Calculated properties

compound; symmetry; case; theory; E_vac − EF [eV]
Sr₃Ag₄Sb₄(011) slab; Immm; SrAg-terminated, with Sb beneath; r²SCAN+rVV10; 3.77
C15 ScIr₂(111) slab; Fd-3m; Sc-terminated, with Ir beneath; r2SCAN meta-GGA; 4.08